Formula; Symmetry; Method; Total spin moment per formula unit [μB]
YCu2ScTeSe3; P3m1; HSE06 hybrid DFT; 0.00
wurtzite-derived ZnSiN2; -; r2SCAN meta-GGA; 0.00
LaNiReO6; P2_1/m; DFT (PBEsol); 0.00
SiB12C2; Cm; r2SCAN meta-GGA; 0.00